When a neutral Ba vacancy in BaAg2SnS4 (I222) (Ba-rich) is calculated with DFT-r2SCAN, the unrelaxed formation energy is 5.89 eV and the change of net moment is 0.0 μB.

We ran DFT-r2SCAN on the V_{Lu} (q = 0) defect in Lu2Ru2O7 (Fd-3m) (Lu-rich regime) and found that its unrelaxed formation energy is 11.63 eV and its change of net moment is 2.8 μB.

We ran DFT-r2SCAN on the Vac_{V} (q = 0) defect in maricite-type AgMgVO4 (V-rich regime) and found that its unrelaxed formation energy is 16.11 eV.

We ran DFT-r2SCAN on the V_{Mo} (q = 0) defect in body-centered cubic Mo (Mo-rich regime) and found that its unrelaxed formation energy is 3.11 eV and its change of net moment is 0.0 μB.

We ran r2SCAN+rVV10 on a neutral Te vacancy in K4Ho3BiTe8 (R-3m) (site 18h at 0.16 0.84 0.1, Te-rich) and found that its unrelaxed formation energy is 3.81 eV and its change of net moment without 4f moments is 0.0 μB.

When the V_{Zr} (q = 0) defect in Zr3Al3N (Fd-3m) (Zr-rich regime) is calculated with DFT-r2SCAN, the unrelaxed formation energy is 4.15 eV and the change of net moment is 0.0 μB.

When a neutral C vacancy in W6Co6C (Fd-3m) (C-rich) is calculated with DFT-r2SCAN, the unrelaxed formation energy is 2.70 eV and the change of net moment is 0.3 μB.